Computed values

Compound; Symmetry; Theory; Calculated least direct gap [eV]
ZrGeO4; I41/a; GGA-PBE; 3.91